Calculated properties

ordered GeS0.2Te0.8 (No. 8) by GGA-PBEsol => unit cell volume (20 atoms) 493.1 Å³
ordered Sn0.5Ge0.25Si0.25 (No. 6) by r2SCAN meta-GGA => unit cell volume 446.9 Å³, number of atoms in the cell 16
zirconium disulfide (No. 137) by r2SCAN meta-GGA => unit cell volume 124.8 Å³, number of atoms in the cell 6, volume per atom 20.80 Å³
Si2H6Zn (No. 14) by rVV10 => unit cell volume (Z = 2) 236.9 Å³